First-principles data

Q: What does DFT (LDA) give for rock-salt GdN?
A: The magnetic moment is 6.99 μB per formula unit.

Q: What does r2SCAN+rVV10 give for strontium cerium oxide (Sr2CeO4) [Pbam]?
A: The net magnetic moment is 0.00 μB per formula unit.

Q: What does DFT (r2SCAN) give for calcium palladium aluminum silicide (CaPd3AlSi) [P-6m2]?
A: The total spin moment per formula unit is 0.00 μB.

Q: What does hybrid DFT (HSE06) give for HgAu2GeSeS3 [Cm]?
A: The magnetic moment is 0.00 μB per formula unit.

Q: What does r2SCAN+rVV10 give for francium copper vanadium telluride (Fr2Cu2VTe4) [C222]?
A: The total magnetic moment is 1.00 μB per formula unit.

Q: What does DFT (r2SCAN) give for intermetallic Mn3Ga4 [Immm] (remark: another spin order may be lower)?
A: The magnetic moment is 10.18 μB per formula unit.

Q: What does DFT (r2SCAN) give for yttrium copper silicide (YCu2Si) [Pnma]?
A: The total magnetic moment per formula unit is 0.00 μB.

Q: What does DFT (r2SCAN) give for strontium titanium oxide (SrTiO3) [C2/c]?
A: The total spin moment is 0.00 μB per formula unit.

Task: estimate the DFT (r2SCAN) result for calcium gallium oxide (Ca5Ga6O14) [Cmc21].
Answer: total magnetic moment per formula unit 0.00 μB

Q: What does DFT (r2SCAN) give for Bi2GeTe4 [R-3m]?
A: The magnetic moment is 0.00 μB/formula unit.

Q: What does TM give for HfVSi2O7 [C2] (remark: other calculations of this phase find no net moment)?
A: The net magnetic moment per formula unit is 3.00 μB.

Task: estimate the DFT (r2SCAN) result for magnesium iron oxide (Mg3FeO4) [Cmmm] (remark: not the ground state).
Answer: net moment per formula unit 0.00 μB

Task: estimate the DFT (PBE) result for spherocobaltite (CoCO3).
Answer: magnetic moment 0.00 μB/formula unit

Task: estimate the DFT (PBEsol) result for Co5Al4Ge [P4/mmm] (remark: other calculations of this phase find no net moment).
Answer: total magnetic moment per formula unit 1.30 μB

Q: What does DFT (r2SCAN) give for intermetallic IrCoAl2 [P4/mmm]?
A: The net moment is 0.36 μB/formula unit.

Q: What does DFT (PBE) give for barium calcium cobalt antimonide (Ba2Ca3Co2Sb6) [Pbam] (remark: another spin order may be lower)?
A: The total spin moment is 2.57 μB/formula unit.